orthorhombic Pu$_{2}$P$_{3}$N$_{7}$ (#18) / r²SCAN / density-of-states mass of conduction electrons: 8.7 m₀ / electron effective density of states (Nc) at 300 K: 6.5e+20 per cm³ / energy of the next same-spin conduction band above the lowest conduction band: 0.00 eV / energy offset to the CBM of the other spin channel: 1.20 eV / valence-band hole effective mass: 16 m₀ / valence-band density-of-states effective mass: 9.2 m₀
La3NiGaS7 (P63) / r²SCAN / density-of-states mass of conduction electrons: 6.0 m₀ / electron effective density of states (Nc) at 300 K: 3.7e+20 per cm³ / energy of the next same-spin conduction band above the lowest conduction band: 0.01 eV / valence-band hole effective mass: 4.1 m₀ / valence-band density-of-states effective mass: 9.6 m₀ / effective density of states at the valence band edge at 300 K: 7.4e+20 per cm³
trigonal H$_{3}$BO$_{3}$ (#145) / r²SCAN+rVV10 / density-of-states mass of conduction electrons: 0.57 m₀ / electron effective density of states (Nc) at 300 K: 1.1e+19 per cm³ / energy separation between the two lowest conduction bands: 1.68 eV / valence-band hole effective mass: 12 m₀ / valence-band density-of-states effective mass: 20 m₀ / effective density of states at the valence band edge at 300 K: 2.2e+21 per cm³
monoclinic Cs$_{3}$Al$_{2}$As$_{3}$ (#11) / r²SCAN+rVV10 / density-of-states mass of conduction electrons: 0.51 m₀ / electron effective density of states (Nc) at 300 K: 9.1e+18 per cm³ / energy separation between the two lowest conduction bands: 0.19 eV / valence-band hole effective mass: 1.4 m₀ / valence-band density-of-states effective mass: 2.6 m₀ / effective density of states at the valence band edge at 300 K: 1e+20 per cm³
orthorhombic C$_{3}$H$_{5}$KN$_{2}$O$_{5}$ (#58) / r²SCAN+rVV10 / density-of-states mass of conduction electrons: 8.5 m₀ / electron effective density of states (Nc) at 300 K: 6.2e+20 per cm³ / energy separation between the two lowest conduction bands: 0.00 eV / valence-band hole effective mass: 2.7 m₀ / valence-band density-of-states effective mass: 7.7 m₀ / effective density of states at the valence band edge at 300 K: 5.4e+20 per cm³
tetragonal Tl$_{2}$VBr$_{4}$F$_{2}$ (#139) / r²SCAN+U+rVV10 / density-of-states mass of conduction electrons: 24 m₀ / electron effective density of states (Nc) at 300 K: 3e+21 per cm³ / energy of the next same-spin conduction band above the lowest conduction band: 0.00 eV / valence-band hole effective mass: 0.77 m₀ / valence-band density-of-states effective mass: 0.81 m₀ / effective density of states at the valence band edge at 300 K: 1.8e+19 per cm³
rhombohedral KNa$_{3}$FeH$_{6}$ (#166) / r²SCAN / density-of-states mass of conduction electrons: 0.47 m₀ / electron effective density of states (Nc) at 300 K: 8.2e+18 per cm³ / energy separation between the two lowest conduction bands: 1.12 eV / valence-band hole effective mass: 12 m₀ / valence-band density-of-states effective mass: 25 m₀ / effective density of states at the valence band edge at 300 K: 3.2e+21 per cm³
rhombohedral RbHoO$_{2}$ (#166) / r²SCAN / density-of-states mass of conduction electrons: 1.3 m₀ / electron effective density of states (Nc) at 300 K: 3.7e+19 per cm³ / energy separation between the two lowest conduction bands: 2.57 eV / valence-band hole effective mass: 2.1 m₀ / valence-band density-of-states effective mass: 6.7 m₀ / effective density of states at the valence band edge at 300 K: 4.4e+20 per cm³
triclinic C$_{9}$H$_{11}$NOS (#2) / r²SCAN+rVV10 / density-of-states mass of conduction electrons: 20 m₀ / electron effective density of states (Nc) at 300 K: 2.2e+21 per cm³ / energy separation between the two lowest conduction bands: 0.06 eV / valence-band hole effective mass: 7.7 m₀ / valence-band density-of-states effective mass: 5.3 m₀ / effective density of states at the valence band edge at 300 K: 3e+20 per cm³
monoclinic Ca$_{2}$YWO$_{6}$ (#14) / r²SCAN+U / density-of-states mass of conduction electrons: 0.99 m₀ / electron effective density of states (Nc) at 300 K: 2.5e+19 per cm³ / energy of the next same-spin conduction band above the lowest conduction band: 0.00 eV / energy offset to the CBM of the other spin channel: 0.40 eV / valence-band hole effective mass: 2.6 m₀ / valence-band density-of-states effective mass: 1.7 m₀
rhombohedral NbHTeS (#160) / r²SCAN+rVV10 / density-of-states mass of conduction electrons: 2.0 m₀ / electron effective density of states (Nc) at 300 K: 6.9e+19 per cm³ / energy separation between the two lowest conduction bands: 0.93 eV / valence-band hole effective mass: 0.68 m₀ / valence-band density-of-states effective mass: 2.4 m₀ / effective density of states at the valence band edge at 300 K: 9.2e+19 per cm³
monoclinic Tl$_{3}$Ce$_{2}$YSe$_{6}$ (#12) / r²SCAN+rVV10 / density-of-states mass of conduction electrons: 11 m₀ / electron effective density of states (Nc) at 300 K: 9.3e+20 per cm³ / energy of the next same-spin conduction band above the lowest conduction band: 0.00 eV / energy offset to the CBM of the other spin channel: 0.35 eV / valence-band density-of-states effective mass: 15 m₀ / effective density of states at the valence band edge at 300 K: 1.4e+21 per cm³
C16H22ORu (P-1) / r²SCAN+rVV10 / density-of-states mass of conduction electrons: 3.3 m₀ / electron effective density of states (Nc) at 300 K: 1.5e+20 per cm³ / energy separation between the two lowest conduction bands: 0.13 eV / valence-band hole effective mass: 10 m₀ / valence-band density-of-states effective mass: 7.7 m₀ / effective density of states at the valence band edge at 300 K: 5.3e+20 per cm³
monoclinic Na$_{5}$P$_{3}$O$_{10}$ (#15) / r²SCAN / density-of-states mass of conduction electrons: 0.53 m₀ / electron effective density of states (Nc) at 300 K: 9.8e+18 per cm³ / energy separation between the two lowest conduction bands: 0.28 eV / valence-band hole effective mass: 22 m₀ / valence-band density-of-states effective mass: 14 m₀ / effective density of states at the valence band edge at 300 K: 1.4e+21 per cm³
Na3Tl2InO6 (C2/m) / r²SCAN / density-of-states mass of conduction electrons: 0.28 m₀ / electron effective density of states (Nc) at 300 K: 3.7e+18 per cm³ / energy separation between the two lowest conduction bands: 3.26 eV / valence-band hole effective mass: 3.8 m₀ / valence-band density-of-states effective mass: 7.5 m₀ / effective density of states at the valence band edge at 300 K: 5.1e+20 per cm³
C12H12NO2P (P21) / r²SCAN+rVV10 / density-of-states mass of conduction electrons: 11 m₀ / electron effective density of states (Nc) at 300 K: 8.7e+20 per cm³ / energy separation between the two lowest conduction bands: 0.00 eV / valence-band hole effective mass: 6.4 m₀ / valence-band density-of-states effective mass: 13 m₀ / effective density of states at the valence band edge at 300 K: 1.2e+21 per cm³
rhombohedral TlCeIn$_{2}$Br$_{6}$ (#146) / r²SCAN+U / density-of-states mass of conduction electrons: 27 m₀ / electron effective density of states (Nc) at 300 K: 3.5e+21 per cm³ / energy of the next same-spin conduction band above the lowest conduction band: 0.00 eV / energy offset to the CBM of the other spin channel: 0.86 eV / valence-band density-of-states effective mass: 18 m₀ / effective density of states at the valence band edge at 300 K: 2e+21 per cm³
Na2HfGeTe4 (P2/m) / r²SCAN+rVV10 / density-of-states mass of conduction electrons: 1.2 m₀ / electron effective density of states (Nc) at 300 K: 3.2e+19 per cm³ / energy separation between the two lowest conduction bands: 1.02 eV / valence-band hole effective mass: 0.31 m₀ / valence-band density-of-states effective mass: 0.44 m₀ / effective density of states at the valence band edge at 300 K: 7.3e+18 per cm³
rhombohedral SrAgSCl (#166) / r²SCAN+rVV10 / density-of-states mass of conduction electrons: 0.44 m₀ / electron effective density of states (Nc) at 300 K: 7.2e+18 per cm³ / energy separation between the two lowest conduction bands: 0.94 eV / valence-band hole effective mass: 3.4 m₀ / valence-band density-of-states effective mass: 7.3 m₀ / effective density of states at the valence band edge at 300 K: 4.9e+20 per cm³
monoclinic NaSeO$_{2}$Br (#11) / r²SCAN / density-of-states mass of conduction electrons: 2.6 m₀ / electron effective density of states (Nc) at 300 K: 1.1e+20 per cm³ / energy separation between the two lowest conduction bands: 1.53 eV / valence-band hole effective mass: 1.8 m₀ / valence-band density-of-states effective mass: 3.7 m₀ / effective density of states at the valence band edge at 300 K: 1.8e+20 per cm³
monoclinic KV$_{6}$O$_{11}$ (#4) / r²SCAN+U / density-of-states mass of conduction electrons: 3.2 m₀ / electron effective density of states (Nc) at 300 K: 1.4e+20 per cm³ / energy of the next same-spin conduction band above the lowest conduction band: 0.00 eV / energy offset to the CBM of the other spin channel: 0.78 eV / valence-band hole effective mass: 4.7 m₀ / valence-band density-of-states effective mass: 3.7 m₀
trigonal Bi$_{4}$SnS$_{7}$ (#164) / r²SCAN+rVV10 / density-of-states mass of conduction electrons: 0.47 m₀ / electron effective density of states (Nc) at 300 K: 8e+18 per cm³ / energy separation between the two lowest conduction bands: 0.11 eV / valence-band hole effective mass: 1.7 m₀ / valence-band density-of-states effective mass: 5.1 m₀ / effective density of states at the valence band edge at 300 K: 2.9e+20 per cm³
AgScF5 (Immm) / r²SCAN / density-of-states mass of conduction electrons: 13 m₀ / electron effective density of states (Nc) at 300 K: 1.1e+21 per cm³ / energy of the next same-spin conduction band above the lowest conduction band: 4.37 eV / valence-band hole effective mass: 2.5 m₀ / valence-band density-of-states effective mass: 7.2 m₀ / effective density of states at the valence band edge at 300 K: 4.8e+20 per cm³
monoclinic TlAlF$_{4}$ (#15) / r²SCAN / density-of-states mass of conduction electrons: 2.6 m₀ / electron effective density of states (Nc) at 300 K: 1e+20 per cm³ / energy separation between the two lowest conduction bands: 0.00 eV / valence-band hole effective mass: 3.3 m₀ / valence-band density-of-states effective mass: 10 m₀ / effective density of states at the valence band edge at 300 K: 8.2e+20 per cm³
Li2CaCdCl6 (R3) / r²SCAN / density-of-states mass of conduction electrons: 0.69 m₀ / electron effective density of states (Nc) at 300 K: 1.4e+19 per cm³ / energy separation between the two lowest conduction bands: 2.00 eV / valence-band hole effective mass: 4.9 m₀ / valence-band density-of-states effective mass: 12 m₀ / effective density of states at the valence band edge at 300 K: 1.1e+21 per cm³
Cs2InVBr6 (Fm-3m) / r²SCAN+U+rVV10 / density-of-states mass of conduction electrons: 10 m₀ / electron effective density of states (Nc) at 300 K: 8.2e+20 per cm³ / energy of the next same-spin conduction band above the lowest conduction band: 0.98 eV / valence-band hole effective mass: 0.43 m₀ / valence-band density-of-states effective mass: 0.74 m₀ / effective density of states at the valence band edge at 300 K: 1.6e+19 per cm³
C6H13NO4 (P2/c) / r²SCAN+rVV10 / density-of-states mass of conduction electrons: 2.8 m₀ / electron effective density of states (Nc) at 300 K: 1.2e+20 per cm³ / energy separation between the two lowest conduction bands: 0.00 eV / valence-band hole effective mass: 4.0 m₀ / valence-band density-of-states effective mass: 6.3 m₀ / effective density of states at the valence band edge at 300 K: 3.9e+20 per cm³
monoclinic Ba$_{4}$PSe$_{2}$Br (#10) / r²SCAN+rVV10 / density-of-states mass of conduction electrons: 0.53 m₀ / electron effective density of states (Nc) at 300 K: 9.8e+18 per cm³ / energy separation between the two lowest conduction bands: 1.19 eV / valence-band hole effective mass: 0.79 m₀ / valence-band density-of-states effective mass: 1.1 m₀ / effective density of states at the valence band edge at 300 K: 2.7e+19 per cm³
orthorhombic Sr$_{4}$SbBr$_{5}$ (#71) / r²SCAN+rVV10 / density-of-states mass of conduction electrons: 0.58 m₀ / electron effective density of states (Nc) at 300 K: 1.1e+19 per cm³ / energy separation between the two lowest conduction bands: 0.52 eV / valence-band hole effective mass: 0.79 m₀ / valence-band density-of-states effective mass: 1.6 m₀ / effective density of states at the valence band edge at 300 K: 5e+19 per cm³
orthorhombic YAlO$_{3}$ (#26) / r²SCAN / density-of-states mass of conduction electrons: 1.4 m₀ / electron effective density of states (Nc) at 300 K: 4e+19 per cm³ / energy separation between the two lowest conduction bands: 0.34 eV / valence-band hole effective mass: 1.6 m₀ / valence-band density-of-states effective mass: 3.9 m₀ / effective density of states at the valence band edge at 300 K: 2e+20 per cm³
Cs3 Er3 S8 U1 (R-3m) / r²SCAN+rVV10 / density-of-states mass of conduction electrons: 6.4 m₀ / electron effective density of states (Nc) at 300 K: 4e+20 per cm³ / energy of the next same-spin conduction band above the lowest conduction band: 0.03 eV / valence-band hole effective mass: 15 m₀ / valence-band density-of-states effective mass: 7.5 m₀ / effective density of states at the valence band edge at 300 K: 5.2e+20 per cm³
cubic La$_{3}$Sc$_{5}$O$_{12}$ (#230) / r²SCAN / density-of-states mass of conduction electrons: 0.95 m₀ / electron effective density of states (Nc) at 300 K: 2.3e+19 per cm³ / energy separation between the two lowest conduction bands: 0.68 eV / valence-band hole effective mass: 2.3 m₀ / valence-band density-of-states effective mass: 2.2 m₀ / effective density of states at the valence band edge at 300 K: 8e+19 per cm³